Simulation summary

| Compound | Symmetry | Method | Result |
|---|---|---|---|
| BaY3Te4 | P63mc | r2SCAN+rVV10 | unit cell volume (Z = 2) 510.9 Å³ |
| Na4Ti4SnO12 | P3 | r2SCAN | unit cell volume (21 atoms) 240.2 Å³ |
| Fe7CoPdNi5 | P4mm | PBEsol | unit cell volume 156.0 Å³; number of formula units Z 1; volume per atom 11.14 Å³ |
| BaPb3F8 | Pm-3m | PBEsol | unit cell volume 211.5 Å³; number of atoms in the cell 12; volume per atom 17.63 Å³ |
| GaAl3N4 | P3m1 | r2SCAN | unit cell volume 85.20 Å³; number of formula units Z 1; volume per atom 10.65 Å³ |
| Sc2Be2C2S | R-3m | r2SCAN | unit cell volume (hexagonal axes) 242.1 Å³; number of atoms in the cell 21 |
| TlScZr2S6 | P6_3/mcm | r2SCAN+rVV10 | unit cell volume (20 atoms) 543.0 Å³ |
| NiAs-type NbS | - | HSEsol | unit cell volume 59.79 Å³; number of formula units Z 2 |
| Ga2TeSe | P3m1 | r2SCAN+D3(BJ) | unit cell volume 438.1 Å³; number of atoms in the cell 16 |
| Zr3Hf3GeSi2 | P-62m | GAM | unit cell volume (Z = 1) 169.7 Å³ |
| ErCoGe | Pnma | r2SCAN | unit cell volume 206.4 Å³; number of formula units Z 4 |
| Sc3GaO6 | Ia-3 | PBEsol | unit cell volume 904.8 Å³; number of formula units Z 8 |
| ThGaAl | P-6m2 | r2SCAN | unit cell volume (3 atoms) 68.10 Å³ |
| GeBi2Te4 | I-4m2 | MACE-MPA-0 (machine-learned potential) | unit cell volume 474.5 Å³; number of formula units Z 2 |
| Ti5Si4 | P4_12_12 | r2SCAN | unit cell volume 543.2 Å³; number of atoms in the cell 36 |
| CaZn2Ti2Ta2O12 | P-1 | HSE06 | unit cell volume 464.7 Å³; number of formula units Z 2 |